Simulation summary

FeNiRh₄In₂ intermetallic (P4/mmm)
functional: DFT (r2SCAN)
magnetisation: 0.63 T

LaCu₂Au₄ intermetallic (R3̄m)
functional: DFT (r2SCAN)
energy of formation: -0.34 eV per atom